crystal & symmetry & case & theory & result & experiment \\
\hline
tetragonal ZnNdSbO & P4/nmm, no. 129 & - & PBEsol, harmonic, at constant volume & harmonic lattice specific heat at 298 K computed with the PBEsol functional 91.6 J/(mol K) & - \\
rhombohedral V2ScB4C & R-3m, no. 166 & - & PET-MAD, harmonic (on a structure that the potential relaxed and DFT didn't) & first phononic band gap edge ratio from a machine-learned interatomic potential (upper/lower, 1 when there is no gap) 1.1; ZPE (MLIP) 87.5 meV per atom; MLIP vibrational entropy S_vib at 298 K 100.8 J/(mol K); harmonic vibrational heat capacity at T = 298 K using a machine-learning force field (MLFF) 131.2 J/(mol K) & - \\
tetragonal InHg2LiTe4 & I-42m, no. 121 & - & r2SCAN+rVV10, harmonic & upper-to-lower edge frequency ratio of the lowest phonon band gap (r2SCAN, 1 if no gap) 1.11; r2SCAN-calculated energy of zero-point motion 22.2 meV per atom; DFT (r2SCAN) vibrational entropy at T = 298 K 377.6 J/(mol K) & - \\
zinc-blende ZnS & F-43m, no. 216 & - & PET-OMAD-S (machine-learned potential) & directionally averaged linear coefficient of thermal expansion (CTE) at 300 K 6.241 10⁻⁶/K; Gruneisen gamma at 300 K 0.731; C_P(T = 300 K) 45.22 J/(mol K); standard entropy at 298.15 K 58.96 J/(mol K) & linear thermal expansion coefficient 6.36 10⁻⁶/K (zincblende, 300 K), Grüneisen parameter -0.14 (zincblende, low-temperature limit, from thermal expansion), heat capacity 46 J/(mol K) (sphalerite), standard entropy 57.7 J/(mol K) (cubic, 298 K) \\
tetragonal OsTbPO & P4/nmm, no. 129 & - & PBEsol, quasi-harmonic to first order, at constant pressure & constant-pressure heat capacity at 300 K calculated with PBEsol 86.8 J/(mol K) & - \\
tetragonal Th2BiN2 & I4/mmm, no. 139 & element: Bi & PBEsol, harmonic & PBEsol first phonon gap edge ratio (upper/lower, 1 if gapless) 1.78; E_ZPE from PBEsol phonons 45.8 meV per atom; phonon entropy at 298 K calculated with the PBEsol functional 165.5 J/(mol K); harmonic lattice specific heat at 298 K computed with the PBEsol functional 106.0 J/(mol K); phonon band centre of the Bi sublattice (DFT-PBEsol) 52 cm-1; single-axis r.m.s. vibration amplitude of bismuth at 298 K calculated with the PBEsol functional 0.147 angstrom & - \\
tetragonal TaZrC2 & P4/mmm, no. 123 & - & GGA-PBEsol & softest optical mode frequency at q = 0 (negative if unstable) 196.0 cm-1; directionally averaged linear coefficient of thermal expansion (CTE) at 300 K 5.612 10⁻⁶/K; basal-plane linear expansion coefficient α_⊥ at 300 K 5.794 10⁻⁶/K; linear thermal expansion coefficient parallel to the c axis at 300 K 5.249 10⁻⁶/K; Gruneisen gamma at 300 K 1.845; C_P(T = 300 K) 75.32 J/(mol K) & - \\
cubic SrF2 & Fm-3m & - & GGA-PBEsol & directionally averaged linear coefficient of thermal expansion (CTE) at 300 K 17.68 10⁻⁶/K; Gruneisen gamma at 300 K 1.665; C_P(T = 300 K) 69.75 J/(mol K); standard entropy at 298.15 K 81.90 J/(mol K) & linear thermal expansion coefficient 19 10⁻⁶/K (300 K), Grüneisen parameter 1.637 (fluorite, 295 K), heat capacity 70 J/(mol K) (298 K), standard entropy 82.13 J/(mol K) (298 K) \\
hcp Mg & P63/mmc, no. 194 & - & GGA-PBEsol & softest optical mode frequency at q = 0 (negative if unstable) 127.7 cm-1; directionally averaged linear coefficient of thermal expansion (CTE) at 300 K 22.84 10⁻⁶/K; basal-plane linear expansion coefficient α_⊥ at 300 K 21.02 10⁻⁶/K; linear thermal expansion coefficient parallel to the c axis at 300 K 26.48 10⁻⁶/K; Gruneisen gamma at 300 K 1.485; C_P(T = 300 K) 24.48 J/(mol K) & linear thermal expansion coefficient 26 10⁻⁶/K (hexagonal), linear thermal expansion coefficient 25 10⁻⁶/K (single crystal, in the basal plane), linear thermal expansion coefficient 26 10⁻⁶/K (along c, 293 K), Grüneisen parameter 1.51 (hexagonal, 298 K), heat capacity 24.91 J/(mol K) (hcp, 293 K, 99.9% pure) \\
CsCl-type OsSi & - & - & PET-OMAD-S (machine-learned potential) & directionally averaged linear coefficient of thermal expansion (CTE) at 300 K 8.189 10⁻⁶/K; Gruneisen gamma at 300 K 2.404; C_P(T = 300 K) 45.30 J/(mol K); standard entropy at 298.15 K 54.14 J/(mol K) & - \\
antiperovskite SnSr3O & - & - & PET-OMAD, quasi-harmonic to first order, at constant pressure, on a structure that the potential relaxed and DFT didn't & constant-pressure heat capacity at 300 K from a machine-learning potential 122.5 J/(mol K) & - \\
orthorhombic GeOsS & Pmn21, no. 31 & - & PBEsol, harmonic & PBEsol first phonon gap edge ratio (upper/lower, 1 if gapless) 1.23; E_ZPE from PBEsol phonons 44.8 meV per atom; phonon entropy at 298 K calculated with the PBEsol functional 76.8 J/(mol K); harmonic lattice specific heat at 298 K computed with the PBEsol functional 66.0 J/(mol K) & - \\